orthorhombic YF3 (space group Pnma, orthorhombic) (absolute temperature 600 K) was studied in DFT-r2SCAN, where its κ_L equals 2.4 W/m·K, its lattice thermal conductivity without isotope scattering equals 2.4 W/m·K, its κ_lat (grain size 100 nm) equals 2.2 W/m·K, its lattice heat diffusivity equals 0.73 mm²/s, its isochoric heat capacity per unit volume equals 3.32 MJ/(m³ K) and its heat-capacity-weighted anharmonic phonon linewidth as a percentage of frequency equals 5.8. alpha-TiO (absolute temperature 600 K) was studied in r²SCAN+U, where its κ_ph ∥ a equals 10 W/m·K, its κ_L along b equals 10 W/m·K and its lattice thermal conductivity κ_l in the c direction equals 8.7 W/m·K. ZnFe(CO3)2 (space group P-1, triclinic) (absolute temperature 600 K) was studied in r²SCAN+U, where its κ_ph ∥ a equals 3.1 W/m·K, its κ_L along b equals 3.2 W/m·K and its lattice thermal conductivity κ_l in the c direction equals 2.8 W/m·K. MnGaMoO6 (space group P42nm, tetragonal) (absolute temperature 300 K) was studied in r²SCAN+U, where its κ_L equals 17 W/m·K, its lattice thermal conductivity without isotope scattering equals 17 W/m·K, its κ_lat (grain size 100 nm) equals 9.6 W/m·K, its lattice heat diffusivity equals 5.6 mm²/s, its isochoric heat capacity per unit volume equals 2.97 MJ/(m³ K) and its heat-capacity-weighted anharmonic phonon linewidth as a percentage of frequency equals 1.3. Within DFT-r2SCAN, AgCd2GaS4 (space group I-42m, tetragonal) (absolute temperature 300 K) is found to have a κ_ph ∥ a of 2.3 W/m·K, a κ_L along b of 2.3 W/m·K and a lattice thermal conductivity κ_l in the c direction of 2.2 W/m·K. Within DFT-r2SCAN, LiRhS2 (space group P-3m1, trigonal) (absolute temperature 600 K) is found to have a κ_ph ∥ a of 6.3 W/m·K, a κ_L along b of 6.3 W/m·K and a lattice thermal conductivity κ_l in the c direction of 0.90 W/m·K. Within r²SCAN+U, Cs2LiMnO4 (space group Cmc21, orthorhombic) (absolute temperature 300 K) is found to have a κ_ph ∥ a of 1.4 W/m·K, a κ_L along b of 0.71 W/m·K and a lattice thermal conductivity κ_l in the c direction of 1.0 W/m·K. MnCr(PO4)2 (space group P21/m, monoclinic) (absolute temperature 600 K) was studied in r²SCAN+U, where its κ_ph ∥ a equals 4.9 W/m·K, its κ_L along b equals 5.0 W/m·K and its lattice thermal conductivity κ_l in the c direction equals 5.0 W/m·K. CoSb2O6 (space group P42/mnm) (at 600 K) was studied in r²SCAN+U, where its κ_L equals 12 W/m·K, its lattice thermal conductivity without isotope scattering equals 12 W/m·K, its κ_lat (grain size 100 nm) equals 8.2 W/m·K, its lattice heat diffusivity equals 3.6 mm²/s, its isochoric heat capacity per unit volume equals 3.35 MJ/(m³ K) and its heat-capacity-weighted anharmonic phonon linewidth as a percentage of frequency equals 2.0. Within r²SCAN+rVV10, RhTeCl (space group C2/m, monoclinic) (absolute temperature 300 K) is found to have a κ_L of 9.0 W/m·K, a lattice thermal conductivity without isotope scattering of 9.2 W/m·K, a κ_lat (grain size 100 nm) of 5.9 W/m·K, a lattice heat diffusivity of 5.4 mm²/s, an isochoric heat capacity per unit volume of 1.68 MJ/(m³ K) and a heat-capacity-weighted anharmonic phonon linewidth as a percentage of frequency of 0.89. RhSeF (space group C2/m, monoclinic) (absolute temperature 600 K) was studied in r²SCAN+rVV10, where its κ_L equals 7.4 W/m·K, its lattice thermal conductivity without isotope scattering equals 7.5 W/m·K, its κ_lat (grain size 100 nm) equals 5.8 W/m·K, its lattice heat diffusivity equals 3.1 mm²/s, its isochoric heat capacity per unit volume equals 2.41 MJ/(m³ K) and its heat-capacity-weighted anharmonic phonon linewidth as a percentage of frequency equals 2.6. wurtzite-stannite Cu2ZnGeS4 (absolute temperature 300 K) was studied in DFT-r2SCAN, where its κ_ph ∥ a equals 9.0 W/m·K, its κ_L along b equals 7.6 W/m·K and its lattice thermal conductivity κ_l in the c direction equals 9.3 W/m·K.